* SrAt₂·2H₂O (C2/c): HSE06 theoretical bandgap energy 3.0 eV
* Ca₄Rh₄Si₃ (C2/c): r2SCAN per-atom electron population of the occupied Rh(4d) states 8.7, occupied Rh 4d band center relative to the Fermi level -2.44 eV, per-atom electron population of the occupied Si(3p) states 3.2, occupied Si 3p band center relative to the Fermi level -3.03 eV